At the r2SCAN+rVV10 level, Pb3CdTe4 (Pm-3m, #221) shows a net magnetic moment of 0.00 μB/atom.